* TiN(100)/AgGaS2(101): r2SCAN+rVV10 (remark: this method failed a lab check: work of separation) work of separation 0.882 J/m²
* magnesium tin nitride [I-42d]: r2SCAN elastic constant C33 185.3 GPa, elastic constant C44 103.9 GPa, Poisson's ratio (Hill average) 0.293, longitudinal speed of sound in a polycrystal 6.601 km/s, transverse speed of sound in a polycrystal 3.573 km/s, elastic Debye temperature 493.3 K
* Tl3BSe3 [P21/m], beryllium dopant on a boron site, in the growth that favours it most: r2SCAN+rVV10 with HSE06 band edges formation energy with Fermi level at valence band top (charge +1) 1.30 eV, formation energy with Fermi level at valence band top (charge 0) 0.86 eV, formation energy with Fermi level at valence band top (charge -1) 0.87 eV
* magnesium germanium nitride [R3m], +1% uniaxial strain along [0001]: TPSS energy relative to the unstrained cell 0.243 meV/atom, uniaxial stress, positive in tension 2.823 GPa
* Sr2Pd6GaSi [C2/m]: r2SCAN interband ε2 (0.5 eV) 50, interband ε2 (0.75 eV) 33, interband ε2 (1 eV) 21, interband ε2 (1.25 eV) 17, interband ε2 (1.5 eV) 15, interband ε2 (2 eV) 17
* YAgW2O8 [C2/m], (110) surface, ending in O over O and YAgO2, from the bulk band edges: HSE06 surface electron affinity 2.94 eV
* SiS2(100)/hexagonal MoTe2(0001): r2SCAN+rVV10 work of separation 0.15 J/m², shortest distance across 3.75 Å, interface dipole -0.11 eV
* Cu3Au(110)/V3Si(110): r2SCAN+rVV10 work of separation 4.36 J/m², shortest distance across 2.45 Å, contact potential 0.765 eV